{"compound": "monoclinic Li2 Np1 Te4 Tl2", "space_group": "C2/m", "method": "r2SCAN+rVV10", "me* along b [m0]": 2.4, "effective electron mass at 17° to the [101] direction [m0]": 3.8, "effective electron mass at 22° to the [101̄] direction [m0]": 12}
{"compound": "rhombohedral Ac1 Cl1 F1 I1", "space_group": "R3m", "method": "r2SCAN+rVV10", "electron effective mass in the ab plane [m0]": 0.62, "conduction-band effective mass along c [m0]": 1.2}
{"compound": "monoclinic O14 P2 Pb2 Te2 Zn3", "space_group": "P2₁/c", "method": "r2SCAN", "effective electron mass at 10° to the [101] direction [m0]": 0.49, "me* along b [m0]": 0.51, "me* at 29° from the (100) plane normal [m0]": 0.56}
{"compound": "Tl2MnF5·H2O", "space_group": "Cmcm", "method": "r2SCAN+U+rVV10", "me* along b [m0]": 2.5, "electron m* (∥ a) [m0]": 2.7}
{"compound": "KTlHg2F8", "space_group": "P2/m", "method": "r2SCAN", "effective electron mass at 25° to the [101] direction [m0]": 0.49, "me* perpendicular to that axis [m0]": 0.70}
{"compound": "tetragonal Al1 Li1 O2", "space_group": "I4₁/amd", "method": "r2SCAN", "electron effective mass in the ab plane [m0]": 0.46, "conduction-band effective mass along c [m0]": 0.49}
{"compound": "orthorhombic Br4 Ga1 Li1 Na2", "space_group": "Imma", "method": "r2SCAN+rVV10", "me* along b [m0]": 0.42, "electron m* (∥ a) [m0]": 0.86, "conduction-band effective mass along c [m0]": 0.89}
{"compound": "monoclinic Ca2 Cu2 S5 Th1", "space_group": "C2/m", "method": "r2SCAN", "effective electron mass at 4° to the [101̄] direction [m0]": 0.47, "me* along b [m0]": 0.71, "effective electron mass at 14° to the [101] direction [m0]": 2.0}
{"compound": "YZrO3", "space_group": "C2", "method": "r2SCAN", "me* at 13° from the ab-plane normal [m0]": 2.0, "me* (13° from [100]) [m0]": 2.9, "me* along b [m0]": 4.1}
{"compound": "monoclinic Cu1 F8 H2 Rb1", "space_group": "C2/m", "method": "r2SCAN", "me* along b [m0]": 5.0, "electron m* (∥ a) [m0]": 8.4}
{"compound": "orthorhombic O7 S1 Te2", "space_group": "Pmn2₁", "method": "r2SCAN+rVV10", "conduction-band effective mass along c [m0]": 0.40, "me* along b [m0]": 1.6, "electron m* (∥ a) [m0]": 1.9}
{"compound": "monoclinic Fe1 Ge2 Mg1 O6", "space_group": "P2₁/c", "method": "r2SCAN+U", "conduction-band effective mass along c [m0]": 0.36, "effective electron mass along a* [m0]": 0.40, "me* along b [m0]": 0.41}
{"compound": "orthorhombic Cu3 Nb1 S2 Te2", "space_group": "Cmm2", "method": "r2SCAN", "electron m* (∥ a) [m0]": 0.65, "me* along b [m0]": 1.4, "conduction-band effective mass along c [m0]": 1.8}
{"compound": "monoclinic Ag1 Bi1 Br6 Li2", "space_group": "C2", "method": "r2SCAN+rVV10", "me* at 18° from the (100) plane normal [m0]": 0.78, "me* along b [m0]": 1.0, "effective electron mass at 18° to the c direction [m0]": 2.6}
{"compound": "CuC3N2H4Cl3", "space_group": "P-1", "method": "r2SCAN+rVV10", "effective electron mass at 11° to the [111̄] direction [m0]": 5.4, "effective electron mass at 24° to the [111] direction [m0]": 14}
{"compound": "α-Zn₃V₂O₈", "method": "r2SCAN", "conduction-band effective mass along c [m0]": 2.6, "electron m* (∥ a) [m0]": 2.8}